Computed values

NbPtGe (space group P-62m) was studied in DFT (r2SCAN), where its total DOS at the Fermi energy calculated with SOC equals 0.34 per eV per atom.
Within DFT (r2SCAN), orthorhombic TiTa2V2B6 (space group Cmmm) is found to have an ε_1 at 633 nm of 0.91 and an imaginary part of the relative permittivity at 633 nm of 20.
Within DFT (r2SCAN), tetragonal BaAlGeF (space group P4/nmm) (remark: may be too low, without LO-TO splitting) is found to have a phonon cutoff frequency of 335 cm⁻¹.
Within r2SCAN+U, monoclinic ScCrF5 (space group P21/c) is found to have a site-resolved magnetic moment (Cr) of 3.06 Bohr magnetons.
Within hybrid DFT (HSE06), a S_Sn center in orthorhombic Mg2SnS4 (space group Pnma) is found to have a trap level E_t − E_v (2+/0) of 1.52 eV, a trap depth E_c − E_t (2+/0) of 1.72 eV, a trap level E_t − E_v (0/-) of 2.03 eV, a trap depth E_c − E_t (0/-) of 1.22 eV, a trap level E_t − E_v (-/2-) of 2.30 eV and a trap depth E_c − E_t (-/2-) of 0.95 eV.
tetragonal Ti3Mn2In (space group P4/mmm) was studied in DFT (r2SCAN), where its density of electronic states at ε_F equals 0.40 per eV per atom.
Within DFT (r2SCAN), orthorhombic La2MgIr2Al (space group Ibam) is found to have a magnitude of the Mg quadrupole coupling constant of 1.16 MHz, a highest nuclear quadrupole resonance frequency of magnesium of 0.342 MHz, an aluminum electric field gradient (V_zz) of -1.03 ×10²¹ V/m², a η_Q(Al) of 0.33, a magnitude of the Al quadrupole coupling constant of 3.64 MHz and a highest nuclear quadrupole resonance frequency of aluminum of 1.07 MHz.
Within DFT (r2SCAN), tetragonal CaZrNi2 (space group P4/mmm) is found to have a CIE 1976 lightness of 78, an a* of -1, a b* of 11 and a CIELAB chroma C* of 11.
Within DFT (r2SCAN), orthorhombic MgFeSn2 (space group Cmcm) is found to have an elastic stiffness C44 of 28.3 GPa, an elastic stiffness C55 of 61.9 GPa and an elastic stiffness C66 of 32.5 GPa.
orthorhombic LiPb2BiO4 (space group Pmmn) was studied in r2SCAN+rVV10, where its hole effective mass along the a axis equals 1.4 m_e, its hole eff. mass (c direction) equals 1.4 m_e and its hole effective mass along the b axis equals 9.8 m_e.
BaNi3Sn2 (space group P63/mmc) was studied in DFT (r2SCAN), where its density of electronic states at ε_F equals 0.62 per eV per atom.
Li2UBr6 (space group C2/m) was studied in r2SCAN+U, where its rms vibrational amplitude of Br in the a direction at 298 K equals 0.185 Å, its root-mean-square displacement of bromine atoms along b at 298 K equals 0.181 Å and its u_rms of Br along c at 298 K equals 0.166 Å.
orthorhombic LaCuZnAl2 (space group Imm2) was studied in DFT (r2SCAN), where its bare conduction-electron plasma energy E_p equals 4.89 eV, its minimum unscreened plasma energy over polarizations equals 4.74 eV, its position of the lowest plasmon resonance equals 12.99 eV, its plasmonic figure of merit −ε′/ε″ at 633 nm equals 0.05, its solar absorptance α_s (opaque) equals 40 % and its daylight transmittance of a 10 nm film equals 23 %.
Within DFT (PBEsol), hexagonal TiAs (space group P-6m2) (-1% (0001) biaxial strain) is found to have a density of states within about 0.2 eV of the Fermi energy of 0.747 states/eV per atom, a Fermi velocity averaged over the Fermi surface of 2.640 10⁵ m/s, a spin polarisation in the vicinity of the Fermi level of -19.73 %, a maximum spin magnetic moment on a single atom of 0.509 Bohr magnetons, a strain energy of 1.837 meV/atom and a mean biaxial stress (tension positive) of -1.618 GPa.
orthorhombic La2TiO5(001)/fluorite CaF2(110) was studied in r2SCAN+rVV10 with HSE06 band edges, where its ΔE_v (La2TiO5 relative to CaF2) equals 2.65 eV and its ΔE_c (La2TiO5 relative to CaF2) equals -1.74 eV.
Within DFT (r2SCAN), trigonal Sc6Sn2O (space group P-3m1) (remark: the magnetic order is undecided) is found to have a net spin moment of 0.5 μB/atom.
monoclinic Mg2Mn3AlS8 (space group C2/m) was studied in DFT (r2SCAN), where its ρλ product along the least favorable axis equals 85.1 ×10⁻¹⁶ Ω m² and its spin polarization of the current equals 45 %.
Within DFT (r2SCAN), cubic perovskite AgTaO3 is found to have a hole conductivity effective mass (directional harmonic mean) of 1.610 m_e, a Voigt–Reuss–Hill shear modulus of 102.0 GPa, an E_VRH of 266.0 GPa, an elastic constant C11 of 463.5 GPa and an elastic constant C12 of 108.1 GPa.
Within r2SCAN+rVV10, monoclinic C3HI2NS (space group P21/c) is found to have a computed direct gap E_g,dir with spin-orbit coupling included of 3.16 eV.
monoclinic Ca2Au2ZnIn3 (space group Cm) was studied in DFT (r2SCAN), where its elastic stiffness C46 equals -0.7 GPa.
A Si_i center in coesite (SiO2) (growth conditions giving the lowest defect formation energy) was studied in r2SCAN with HSE06 band edges, where its defect formation energy at the valence band maximum (q = +4) equals -5.03 eV, its defect formation energy at the valence band maximum (q = +3) equals -3.30 eV, its defect formation energy at the valence band maximum (q = +2) equals -1.37 eV, its defect formation energy at the valence band maximum (q = +1) equals 2.05 eV, its defect formation energy at the valence band maximum (q = 0) equals 6.24 eV and its defect formation energy at the valence band maximum (q = -1) equals 12.38 eV.
Within DFT (r2SCAN), orthorhombic Ba4Ru3O10 (space group Cmce) is found to have an electron effective mass for density of states calculations of 10 m_e, a CB effective density of states at 300 K of 8.1e+20 cm^-3, an E(next same-spin CB) − E(lowest CB) of 0.00 eV, an effective mass of holes of 6.5 m_e, a density-of-states mass m_d* for holes of 12 m_e and an effective density of states at the valence band edge at 300 K of 1e+21 cm^-3.
Within hybrid DFT (HSE06), LaCeN2 (space group R-3m) is found to have a magnitude of the largest Ce magnetic moment within atomic spheres of 0.76 Bohr magnetons.
Within r2SCAN+U shifted to the HSE06 gap, triclinic In2CrF6 (space group P-1) is found to have an index of refraction at 33° to the b-axis for a wavelength of 589 nm of 1.70, a refractive index at 589 nm in a direction 57° from the a axis of 1.74 and an index of refraction at 589 nm for light polarized 32° from the c-axis of 1.94.
Within r2SCAN with HSE06's shift, a-Se0.41As0.4Ge0.19 (remark: a learned potential made the glass) is found to have a n at 1550 nm of 3.011.
tetragonal LaMgRu2Ge2 (space group P4mm) was studied in DFT (r2SCAN), where its ρλ product along the least favorable axis equals 37.6 ×10⁻¹⁶ Ω m².
Within DFT-LDA, triclinic Sr6Al4AsP7 (space group P1) (remark: doubtful: it includes the strain energy of another functional's geometry) is found to have a ΔE_f of -1.0 eV atom⁻¹.
Within DFT (r2SCAN), amorphous Ca0.7Hf0.3O1.3 on GaN (remark: a learned potential made the glass) is found to have a density of the dielectric of 4.763 g/cc and an ε_∞ of the gate dielectric of 3.315.
MgMnSiO4 olivine (at T = 600 K) was studied in r2SCAN+U, where its lattice contribution to the thermal conductivity equals 3.2 W m⁻¹ K⁻¹, its k_L (no isotope scattering) equals 3.2 W m⁻¹ K⁻¹, its lattice contribution to the thermal conductivity with 100 nm grains equals 2.8 W m⁻¹ K⁻¹, its lattice thermal diffusivity (D_lat) equals 0.96 mm²/s, its isochoric volumetric heat capacity equals 3.35 MJ/(m³ K) and its heat-capacity-weighted relative anharmonic linewidth (% of phonon frequency) equals 3.8.
Within r2SCAN and r2SCAN+rVV10, tetragonal CuAlGeTe4 (space group I-4) is found to have a largest component of the Pockels tensor of 9.77 pm/V, a largest product of the cubed refractive index and the Pockels coefficient of 403 pm/V and a highest n³r normalized by the relative permittivity in the field direction of 29.2 pm/V.
tetragonal FePd (space group P4/nmm) was studied in DFT (r2SCAN), where its crystal density equals 9.82 g/cc, its signed distance to the hull of all other phases (positive above) equals 9 meV/atom, its cohesive energy (E_coh) equals 4.50 eV atom⁻¹ and its DOS at the Fermi level equals 0.61 per eV per atom.
Within r2SCAN+rVV10 shifted to the HSE06 gap, rhombohedral CaCdSbI (space group R-3m) is found to have a n_o(589 nm) of 3.36 and a real part of the refractive index for E ∥ c at 589 nm of 3.06.